Calculated properties

* monoclinic HfO₂ in P2₁/c, No. 14, fluorine-nitrogen pair (Fᵢ–N(O)): HSE (remark: N_O–F_i(0) can rearrange into a lower defect; N_O–F_i can rearrange into a lower defect) net magnetic moment of the defect with charge 0 0 μ_B
* F-43m BN(100) on Pm-3m KNiF3(100): r2SCAN+rVV10 with HSE06 band edges valence band offset of BN with respect to KNiF₃ 2.11 eV, conduction band offset of BN with respect to KNiF₃ 1.66 eV
* Rb₃Dy₂TmTe₆ in C2/m, No. 12: HSE (remark: 4f levels left out) calculated direct band gap 2.65 eV
* La₂IrSi₃ in P6/mmm, No. 191: r²SCAN ρ 7.05 g/cm3, ΔE vs. competing phases -48 meV atom⁻¹, energy of cohesion 5.82 eV atom⁻¹, N(EF) 0.33 per eV per atom